Calculated properties

crystal; space group; functional; result
cubic VBi12O20; I23, no. 197; r²SCAN+U; "phonon band center 263 1/cm; Debye temperature θ_D from the average phonon frequency 505 K; largest phonon band gap 143 1/cm; zero-point energy 49.0 meV per atom; c_V(298 K) 0.241 J/g·K"
orthorhombic Er2BaSe4; Pnma, no. 62; r²SCAN+rVV10; "average vibrational frequency of the barium atoms 90 1/cm; average vibrational frequency of the erbium atoms 102 1/cm; average vibrational frequency of the selenium atoms 138 1/cm"